compound & space group & theory & result \\
\hline
cubic Ga$_{7}$AlP$_{8}$ & F$\bar{4}$3m & r²SCAN & shortest Al–P distance 2.36 Å; shortest Ga–P distance 2.36 Å \\
RuCs$_3$Cl$_6$ & No. 12 & r2SCAN+rVV10 & shortest Ru–Cl distance 2.37 Å; shortest Cs–Cl distance 3.25 Å \\
Co2Fe3W(PO4)6 & R3 & r2SCAN+U & shortest P–O distance 1.50 Å; shortest Fe–O distance 1.91 Å; shortest W–O distance 1.91 Å; shortest Co–O distance 2.11 Å \\
monoclinic Ba$_{2}$In$_{2}$Sn & C2/m & r²SCAN & nearest-neighbour In–In distance 2.79 Å; shortest In–Sn distance 2.88 Å; shortest Ba–Sn distance 3.56 Å; shortest Ba–In distance 3.61 Å \\